Calculations on B2AsN (P-4m2) (at 4 GPa) with GGA-PBEsol yield a lowest optical phonon at the zone centre (negative if imaginary) of 306.6 cm⁻¹.